DFT results

- rhombohedral CdGa4Sb4Te in R3m: optB88-vdW volume of the conventional unit cell (hexagonal axes, Z = 3) 949.9 Å³, volume per atom 31.66 Å³
- orthorhombic disodium dimolybdate in Cmce: DFT (r2SCAN) volume of the conventional unit cell (88 atoms) 1254 Å³
- trigonal Ti3NiZn2 in P-3m1: r2SCAN+rVV10 volume of the conventional unit cell (Z = 1) 87.42 Å³
- monoclinic copper germanium sulphide in Cc: DFT (r2SCAN) volume of the conventional unit cell 438.6 Å³, number of formula units Z 4
- orthorhombic Ba2CuO3 in Immm: GAM volume of the conventional unit cell 217.3 Å³, number of formula units Z 2
- orthorhombic Lu3TaO7 in Cmcm: MACE-MPA-0 (machine-learned potential) volume of the conventional unit cell 557.6 Å³, number of formula units Z 4
- cubic MnFeAl2 in Fm-3m: MS1 volume of the conventional unit cell (16 atoms) 213.9 Å³
- tetragonal Ni9AlGe2 in P4/mmm: DFT (r2SCAN) volume of the conventional unit cell (12 atoms) 132.0 Å³
- tetragonal Hf2OsIn in P4/mmm: PET-OMat-S (machine-learned potential) volume of the conventional unit cell (Z = 1) 79.51 Å³, volume per atom 19.88 Å³
- orthorhombic Mg2HgO3 in Cmcm: PET-OMat-S (machine-learned potential) volume of the conventional unit cell 282.8 Å³, number of atoms in the cell 24
- hexagonal V4InAlC2 in P-6m2: DFT (LDA) volume of the conventional unit cell 96.85 Å³, number of formula units Z 1
- rhombohedral Sr2PbV2O8 in R3m: r2SCAN+U volume of the conventional unit cell (hexagonal axes) 555.4 Å³, number of atoms in the cell 39, volume per atom 14.24 Å³
- cubic La4Bi3 in I-43d: DFT (LDA) volume of the conventional unit cell (28 atoms) 899.1 Å³
- monoclinic Cu2CdGeSe3Te in Cm: DFT (PBEsol) volume of the conventional unit cell 383.0 Å³, number of atoms in the cell 16, volume per atom 23.94 Å³
- rhombohedral Na2Mn3I2Cl6 in R-3m: r2SCAN+U+rVV10 volume of the conventional unit cell (hexagonal axes) 1038 Å³, number of atoms in the cell 39
- monoclinic Ba2SiSe2S3 in Cm: DFT (r2SCAN) volume of the conventional unit cell (Z = 2) 460.1 Å³
- Ca4TeSBr2 in P2/m: DFT (LDA) volume of the conventional unit cell 208.4 Å³, number of formula units Z 1
- trigonal Ni4Ta2O9 in P-3c1: hybrid DFT (HSE06) volume of the conventional unit cell (Z = 2) 316.8 Å³, volume per atom 10.56 Å³
- orthorhombic Nb2NiSe5 in Cmcm: r2SCAN+rVV10 volume of the conventional unit cell (32 atoms) 705.9 Å³
- Si2CGe in P3m1: DFT (PBEsol) volume of the conventional unit cell 120.3 Å³, number of formula units Z 2, volume per atom 15.03 Å³
- tetragonal TbRu2P2 in I4/mmm: DFT (PBEsol) volume of the conventional unit cell 152.2 Å³, number of formula units Z 2
- calcite (calcium carbonate): DFT (PBE) volume of the conventional unit cell (hexagonal axes, 30 atoms) 379.3 Å³
- monoclinic KB2PO6 in Cc: DFT (r2SCAN) volume of the conventional unit cell 424.8 Å³, number of formula units Z 4, volume per atom 10.62 Å³
- VNb2C2 in R-3m: vdW-DF-cx volume of the conventional unit cell (hexagonal axes) 177.4 Å³, number of atoms in the cell 15, volume per atom 11.83 Å³